yttrium(III) selenide (#15) by LDA => direction-averaged hole mass mh (harmonic mean) 0.366 m_e
LaSeCl (Pmmn) by vdW-DF-C09 (remark: doubtful) => direction-averaged hole mass mh (harmonic mean) 0.754 m_e
C6H4Br2S (P21/c) by rVV10 => direction-averaged hole mass mh (harmonic mean) 2.138 m_e
Ag2InGaO4 (P-3m1) by mTASK (remark: doubtful) => direction-averaged hole mass mh (harmonic mean) 1.159 m_e
Pb2Si5Ge3O18 (#6) by r²SCAN (remark: doubtful) => direction-averaged hole mass mh (harmonic mean) 2.861 m_e
tetragonal potassium niobate, shear strain of +3.6% between the [110] and [001] directions by HSE (remark: doubtful) => direction-averaged hole mass mh (harmonic mean) 1.423 m_e
C23H12F3NO6Se4 (#2), using the C23H12F3NO6S4 cell parameters by r2SCAN+D3(BJ) => direction-averaged hole mass mh (harmonic mean) 2.871 m_e
gallium(II) sulfide (#166), +2.4% [11-20] uniaxial strain, lateral dimensions fixed by rev-vdW-DF2 => direction-averaged hole mass mh (harmonic mean) 0.359 m_e, strain energy 3.583 meV per atom, σ_uniaxial (tensile > 0) 2.351 GPa